Simulation summary

| Crystal | Space group | System | Functional | Remark | Result |
|---|---|---|---|---|---|
| melilite-type Sr2MnSi2O7 | - | - | r2SCAN+U | - | magnitude of e²qQ/h at the Mn site 27.9 MHz; highest-frequency Mn NQR line 8.37 MHz; main component V_zz of the EFG tensor at Si 3.61 ×10²¹ V/m²; η_Q(Si) 0.85 |
| AgMg2GaS4 | I-42m | - | r2SCANh | - | calculated direct gap E_g^dir 3.40 eV; calculated band-gap energy (incl. SOC) 3.28 eV; crystal density 3.33 g cm⁻³; decomposition energy ΔE_d (compound minus competing phases) 12 meV/atom |
| In3O3N | R-3m | at 600 K | DFT-r2SCAN | - | Λ_median of heat-carrying phonons 92 nm; median group speed of heat-conducting phonon modes 2.9 km s⁻¹; τ_median of heat-conducting phonons 28 ps |
| CrGeSTe | R-3m | - | DFT-r2SCAN | doubtful: it relaxed to a cell whose proportions differ from the given one's by over 8% | minimum optical phonon frequency ω_min at the Γ point (imaginary modes negative) 46.54 cm⁻¹ |
| Y2AgGaO5 | P-6m2 | - | DFT-r2SCAN | - | enthalpy of formation -2.75 eV per atom |
| Zn4B6O13 | I-43m | C(O), lattice site 2a (0 0 0), growth environment most favourable for its incorporation | r2SCAN with HSE06 band edges | - | ΔE_f(q = 0) with the Fermi energy at the VBM 3.72 eV; ΔE_f(q = -1) with the Fermi energy at the VBM 6.28 eV; ΔE_f(q = -2) with the Fermi energy at the VBM 10.54 eV |
| Pt2TiSi | Cmcm | - | DFT-r2SCAN | - | unscreened plasma energy of the conduction electrons 3.35 eV; unscreened plasma energy (minimum over polarisation directions) 2.63 eV; lowest plasmon energy 19.65 eV; percentage of solar radiation absorbed by an opaque slab 46 %; T_lum (film thickness 10 nm) 16 %; width of the hyperbolic region 0.00 eV |
| V2WO8 | Cm | - | DFT-HSE06 | - | optical permittivity ε_opt 4.86; refraction index 2.21; birefringence 0.434; below-bandgap Fresnel reflectance 0.141; α_e 19.2 Å³ per formula unit |
| SrGa3Ge | I4mm | - | DFT-r2SCAN | - | number of 4p electrons per germanium atom in filled states 3.0; germanium 4p band centre (filled states only, Fermi level at zero) -3.64 eV |
| Cu2ReCl6 | Pnn2 | - | r2SCAN+rVV10 | - | crystal density 4.51 g cm⁻³; E_coh 3.48 eV per atom |
| Ti2NiOsSb2 | I-42d | - | DFT-HSE06 | - | calculated direct gap E_g^dir 1.00 eV; calculated band-gap energy (incl. SOC) 0.79 eV; calculated smallest direct gap including spin–orbit coupling (SOC) 0.94 eV |
| ReMo2Se2Te4 | P-6m2 | - | rVV10 | - | cell volume per atom 25.7 Å³/atom |
| magnesite (MgCO3) | R-3c | B on C's site | the study of a defect (r2SCAN+rVV10, against HSE06's band edges, with one trapped carrier's self-interaction removed) | - | defect formation energy for a midgap Fermi level, minimized over the allowed atomic chemical potentials -0.12 eV |
| double perovskite BaLaMn2O6 | - | (100) face, top layer Mn2O4, then BaLaO2 | DFT-r2SCAN | - | WF 6.05 eV |
| Mg4MnTe4S | I-4 | - | r2SCAN+rVV10 | - | electron eff. mass (ab plane) 1.3 mₑ; conduction-band effective mass along c 1.5 mₑ |
| Nb2Pd3Se8 | Pbam | - | DFT-r2SCAN | - | dE_g/dP -60.4 meV/GPa; calculated volumetric deformation potential of the energy gap 1.31 eV; calculated V(∂E_g^dir/∂V) 1.16 eV; bulk modulus of elasticity 21.8 GPa |